DFT results

At the r²SCAN level, tetragonal GaPd4Sc5 (space group P4/mmm) shows a gallium electric field gradient (V_zz) of -2.74 ×10²¹ V/m², a η of the EFG at Ga of 0.00, a magnitude of e²qQ/h at the Ga site of 11.3 MHz and a maximum gallium nuclear quadrupole resonance (NQR) frequency of 5.67 MHz.
According to r2SCAN+rVV10, the (0001) face of hexagonal MoTe2 (molybdenum(IV) telluride) (space group P-6m2) (Te-terminated, with Mo beneath, from the bulk band edges) has a surface ionization potential (IP) of 5.0 eV. Measurements on MoTe2 (P63/mmc) find a surface ionisation energy of 4.9 eV ((0001) face, photoemission).
At the r2SCAN+SOC level, Pd5Ag2 (space group C2/c) shows a mean density of states in a window of roughly ±0.4 eV centred on E_F of 1.223 states/eV per atom.
According to PBEsol, a (001)-oriented slab of Sn2RuY (approximately 11 Å thick, indexed in the ordered unit cell, with Pb on the outermost Sn sites) has a mean density of states in a window of roughly ±0.2 eV centred on E_F of 0.626 states/eV per atom.
According to r2SCAN+rVV10, tetragonal TlF (thallous fluoride) (space group P4/nmm) (at 2 GPa) has a lowest zone-centre optic mode frequency (negative when imaginary) of 43.43 cm^-1.
At the r²SCAN level, Ba3Zn10In (space group Immm) shows a CIE 1976 lightness of 86, a CIELAB a* of -2, a colour coordinate b* of 3 and a CIELAB chroma of 4.
According to r²SCAN, Cu3Au12Zn (space group P4/mmm) has a computed E_g (with SOC) of 0.00 eV.
At the r2SCAN+rVV10 level, monoclinic Cu5(NH3)4(CN)6 (space group P21/c) shows a compression modulus of 32 GPa.
According to r2SCAN+rVV10, rhombohedral AlHgSbTe (space group R3m) has a net magnetic moment μ of 0.0 Bohr magnetons per atom.
At the r2SCAN+rVV10 level, rhombohedral UAc3Tl3S8 (space group R-3m) shows a cell volume per atom of 32 Å³/atom.
At the r2SCAN+rVV10 level, tetragonal MgRb2I2Cl2 (space group I4/mmm) shows a formation energy relative to the convex hull of 0.0 meV/atom, a cohesive energy E_c of 3.23 eV/atom, a crystallographic density D_x of 3.74 g/cc and a ΔE_f with SOC of -1.936 eV/atom.
According to r²SCAN, orthorhombic Al2PtOsY2 (space group Pmc21) has a crystallographic density D_x of 8.80 g/cc, an energy relative to the most stable decomposition products of 35 meV/atom, a cohesive energy E_c of 5.74 eV/atom and a density of states at the Fermi level of 0.61 per eV per atom.
According to r²SCAN, trigonal IrRuF6 (space group P312) (for T = 300 K) has a 50% quantile of the κ_L-weighted phonon frequency distribution for a 100 nm grain size of 74 cm^-1 and a 90% quantile of the κ_L-weighted phonon frequency distribution for a 100 nm grain size of 160 cm^-1.
At the r²SCAN level, monoclinic HfScBeLuO6 (space group P21) shows a cell volume per atom of 11 Å³/atom.
According to r2SCAN+rVV10 with HSE06 band edges, a S-on-Cd antisite defect in hexagonal CdS (cadmium(II) sulfide) (space group P63mc) (2b position, (x, y, z) = (1/3, 2/3, 0.17), growth chemical potentials giving the defect its lowest E_form) has a defect formation energy at the valence band maximum (q = +2) of 1.14 eV, a defect formation energy at the valence band maximum (q = +1) of 1.34 eV, a defect formation energy at the valence band maximum (q = 0) of 2.11 eV, a defect formation energy at the valence band maximum (q = -1) of 3.85 eV and a defect formation energy at the valence band maximum (q = -2) of 5.70 eV.
At the r²SCAN level, orthorhombic CrBi2O6 (space group Aea2) shows a bismuth electric field gradient (V_zz) of 22.8 ×10²¹ V/m², a η of the EFG at Bi of 0.64, a magnitude of e²qQ/h at the Bi site of 232 MHz, a maximum bismuth nuclear quadrupole resonance (NQR) frequency of 37.4 MHz, a chromium electric field gradient (V_zz) of -4.87 ×10²¹ V/m² and a η of the EFG at Cr of 0.07.